When Sc₃Ir₄Ga intermetallic in Pmmm, #47 is calculated with DFT (r2SCAN), the absorption cross section per unit volume of a small sphere in water from 400 to 700 nm is 17 μm²/μm³ and the absorption cross section per unit volume of a small sphere in water from 700 to 1350 nm is 4.7 μm²/μm³. When CaF2-type nickel disilicide is calculated with DFT (r2SCAN), the shear modulus is 58.2 GPa, the E-modulus is 156 GPa, the Poisson ratio is 0.34, the crystal density is 4.89 g/cm³, the bulk modulus is 163 GPa and the universal anisotropy index A^U is 1.6. Experimentally, it has a density of 4.83 g/cm³. When the barium strontium gold nitride BaSrAuN in Cmcm, #63 is calculated with r2SCAN+rVV10, the electric field gradient V_zz at Ba is 11.6 ×10²¹ V/m², the EFG asymmetry (Ba) is 0.30, the Ba quadrupolar coupling magnitude is 66.2 MHz, the maximum barium nuclear quadrupole resonance (NQR) frequency is 33.6 MHz, the electric field gradient V_zz at Sr is -10.1 ×10²¹ V/m² and the EFG asymmetry (Sr) is 0.08. When hannebachite (Ca₂(SO₃)₂·H₂O) is calculated with DFT (r2SCAN), the position of the strongest infrared absorption band is 3417 cm-1, the intensity of the strongest IR band is 1431 km/mol, the summed IR intensity ΣI_IR is 8966 km/mol and the highest polar LO phonon frequency is 3441 cm-1. We ran DFT (r2SCAN) on the magnesium iridium germanide MgIr₂Ge in Cmcm, #63 and found that its heat of formation is -0.35 eV per atom. When monoclinic vanadium(IV) telluride in C2/m, #12 is calculated with DFT (r2SCAN), the T_MF is 612 K, the Weiss constant θ is 611 K and the total magnon bandwidth W_mag is 387 meV. When the (101̄1) face of cesium ytterbium sulfide CsYbS₂ in R3̄m, #166 (a half layer of Cs termination above S) is calculated with r2SCAN+rVV10, the electron work function is 3.82 eV. When an AlW gate electrode on a-Al₂O₃ is calculated with DFT (r2SCAN) (remark: a learned potential made the glass), the work function of the separated electrode is 4.22 eV and the unrelaxed W_ad is 1.69 J m-2. We ran DFT (r2SCAN) on the (100) face of manganese cobalt phosphide MnCoP in Pnma, #62 (Mn termination above Co) and found that its electron work function is 3.62 eV. We ran r2SCAN+rVV10 with HSE06 band edges on a Pm3̄m ScPt(110) contact on Fm3̄m MgO(100) (remark: this method failed a lab check: a barrier's change between two metals on one substrate) and found that its Schottky barrier Φ_n is 2.26 eV and its Schottky barrier Φ_p is 4.43 eV. When B2 TmAu is calculated with r2SCAN+D3, the heat of formation is -0.97 eV per atom. We ran r2SCAN+rVV10 on UP₂Se₆ in P4₂/m, #84 and found that its mean atomic volume is 28.2 A^3/atom.